Calculated properties

compound; space group; theory; result
NbRu₄Zn₂Ge; P4/mmm, #123; optB88-vdW; unit cell volume (Z = 1) 115.1 Å³
C₈H₁₂S₄; P1̄, #2; PET-OMAD-S+D3(BJ) (machine-learned potential); "unit-cell volume 240.9 Å³; number of formula units Z 1"